First-principles data

Mg$_2$Sc$_2$Se$_5$ (P-1); r2SCAN+rVV10; density: 4.38 g/cm³; energy above competing phases: 12 meV/atom; cohesive energy: 4.58 eV/atom
TiAuB (P-3m1); r2SCAN; density: 10.85 g/cm³; cohesive energy: 5.44 eV/atom; states at Fermi level: 0.35 per eV per atom
A15 Nb3Si (Pm-3n), no spin; r2SCAN; density: 7.69 g/cm³; cohesive energy: 6.40 eV/atom; states at Fermi level: 1.301 per eV per atom [measured: Nb3Si (Ti3P type, P42/n): density = 7.53 g/cm³]
Zn$_2$CdTeO$_6$ (R3); r2SCAN; density: 6.688 g/cm³; mean distance to the nearest neighbour: 1.977 Å; lattice constant a: 5.311 Å; lattice constant c: 14.23 Å; mean distance from the Zn site to its 6 nearest neighbours: 2.160 Å
amorphous HfO$_2$-La$_2$O$_3$-Al$_2$O$_3$-Ta$_2$O$_5$ (22.6 mol% La$_2$O$_3$, 18.2 mol% Al$_2$O$_3$ and 5.1 mol% Ta$_2$O$_5$, balance HfO$_2$); r2SCAN+rVV10 (remark: a learned potential made the glass); density: 6.97 g/cm³
SrCu3O3 (I-4m2); r2SCAN; density: 5.12 g/cm³; energy above competing phases: 114 meV/atom; cohesive energy: 4.36 eV/atom; states at Fermi level: 0.06 per eV per atom
stannite-type Cu$_2$HgGeTe$_4$; r2SCAN; density: 6.60 g/cm³; energy above competing phases: 1 meV/atom; cohesive energy: 2.80 eV/atom [measured: density = 6.743 g/cm³ (tetragonal, calculated from X-ray cell)]
La$_2$Sc$_2$Si$_2$O (I4/mmm); r2SCAN; density: 4.82 g/cm³; energy above competing phases: -82 meV/atom; states at Fermi level: 0.41 per eV per atom
amorphous HfO$_2$-Nb$_2$O$_5$-ZrO$_2$ (24.9 mol% ZrO$_2$ and 18.3 mol% Nb$_2$O$_5$, balance HfO$_2$); r2SCAN+rVV10 (remark: a learned potential made the glass); density: 6.872 g/cm³; Young's modulus: 123.206 GPa; mean coordination of the cations: 6.240; mean bond length: 2.075 Å; formation energy: -3.406 eV/atom
Li$_6$Ir$_2$Zn (P-3m1); r2SCAN; density: 6.99 g/cm³; energy above competing phases: 199 meV/atom; cohesive energy: 2.82 eV/atom; states at Fermi level: 0.41 per eV per atom
Ti$_2$Nb$_3$C (P-1); r2SCAN; density: 6.88 g/cm³; energy above competing phases: 39 meV/atom; cohesive energy: 6.38 eV/atom; states at Fermi level: 0.95 per eV per atom
MgBe$_3$SeTe$_3$ (Amm2); HSE06; density: 4.489 g/cm³; mean distance to the nearest neighbour: 2.449 Å; lattice constant a: 4.023 Å; lattice constant b: 8.135 Å; lattice constant c: 11.60 Å; mean distance from the Be site to its 4 nearest neighbours: 2.448 Å
amorphous Se$_{73}$Ge$_{22}$Si$_5$; a learned potential; density: 3.742 g/cm³; number density: 30.035 atoms/nm³; mean coordination: 2.542
HfZrCN (R3m); r2SCAN; density: 9.97 g/cm³; energy above competing phases: 8 meV/atom; cohesive energy: 7.68 eV/atom; states at Fermi level: 0.23 per eV per atom
Al$_4$Si$_{13}$O$_{32}$ (P1); r2SCAN; density: 2.40 g/cm³; energy above competing phases: 90 meV/atom; cohesive energy: 6.36 eV/atom
Zn$_5$Ga$_{10}$Ge$_5$As$_4$P$_{16}$ (I-4); r2SCAN; density: 4.41 g/cm³; energy above competing phases: 5 meV/atom; cohesive energy: 3.41 eV/atom
VNi7 (P-6m2); r2SCAN; density: 8.99 g/cm³
amorphous Al69Hf31 oxynitride with 20% N; r2SCAN+rVV10 (remark: a learned potential made the glass); density: 5.658 g/cm³; Young's modulus: 158.597 GPa; mean coordination of the cations: 5.004; mean bond length: 1.944 Å; formation energy: -2.951 eV/atom
Sr$_2$Bi$_2$O$_2$S$_3$ (C2/m); r2SCAN; density: 5.82 g/cm³; energy above competing phases: -2 meV/atom; cohesive energy: 4.24 eV/atom
amorphous Ni$_{85}$W$_8$Zr$_7$; r2SCAN (remark: a learned potential made the glass); density: 10.026 g/cm³; formation energy: -0.005 eV/atom
amorphous ZrO$_{0.8}$N$_{0.8}$; r2SCAN+rVV10 (remark: a learned potential made the glass); density: 5.56 g/cm³
CaAg$_2$Al$_3$ (P6/mmm); r2SCAN; density: 4.86 g/cm³; energy above competing phases: -28 meV/atom; cohesive energy: 3.40 eV/atom; states at Fermi level: 0.25 per eV per atom
YbHAt (P4/nmm); r2SCAN+rVV10; density: 8.86 g/cm³; formation energy with spin-orbit coupling: -1.015 eV/atom
SrMg$_2$N$_2$ (P-3m1); r2SCAN+rVV10; density: 3.83 g/cm³; energy above competing phases: -42 meV/atom; cohesive energy: 3.96 eV/atom